DFT results

Task: estimate the r2SCAN meta-GGA result for the (010) surface of orthorhombic SrPbO3 (Pnma) (ending in O over Pb, from the bulk band edges).
Answer: surface ionization energy 6.2 eV

Q: What does r2SCAN+rVV10 give for C8H20NiO8 (P-1, triclinic)?
A: The nearest neighbours (H–O) is 0.97 Å, the nearest neighbours (H–C) is 1.09 Å, the nearest neighbours (C–O) is 1.25 Å and the nearest neighbours (Ni–O) is 2.04 Å.

Task: estimate the r2SCAN meta-GGA result for NaTlTiO3 (C2/c, monoclinic).
Answer: hole mass (at 9° from [10−1]) 0.66 m_e and hole mass (at 6° from [101]) 0.84 m_e

Q: What does r2SCAN+rVV10 give for a self-localized electron in AgCdAlTe3 (Cm, monoclinic) (remark: no self-trapped carrier was found)?
A: The trapping energy is 0.00 eV.

Q: What does r2SCAN+U give for Cs3UBr2Cl6 (C2/m, monoclinic)?
A: The magnetisation is 0.024 T.

Task: estimate the r2SCAN meta-GGA result for Hf2Pd3Cu4 (C2/m, monoclinic).
Answer: electrons per atom (filled shells, Hf 5d) 3.1, band centre from the Fermi level (filled shells, Hf 5d) -3.15 eV, electrons per atom (filled shells, Pd 4d) 9.3, band centre from the Fermi level (filled shells, Pd 4d) -3.75 eV, electrons per atom (filled shells, Cu 3d) 9.7 and band centre from the Fermi level (filled shells, Cu 3d) -3.19 eV

Task: estimate the HSE06 hybrid DFT result for the Te self-interstitial (Te_i) in ordered Mg0.75Cd0.25Te (P-43m, cubic).
Answer: transition level above valence band (+2/0) 0.58 eV, transition level below conduction band (+2/0) 2.17 eV, transition level above valence band (0/-2) 2.59 eV and transition level below conduction band (0/-2) 0.16 eV

Task: estimate the r2SCAN with HSE06 band edges result for a Pb-site vacancy (V_Pb) in ordered PbZr0.2Ti0.8O3 (Cmm2, orthorhombic) (Wyckoff 2a (0, 0, 0), at the chemical potential limit that most favors the defect).
Answer: formation energy with Fermi level at valence band top (charge +4) 3.71 eV, formation energy with Fermi level at valence band top (charge +2) 3.63 eV, formation energy with Fermi level at valence band top (charge +1) 4.16 eV, formation energy with Fermi level at valence band top (charge 0) 3.31 eV and formation energy with Fermi level at valence band top (charge -2) 3.56 eV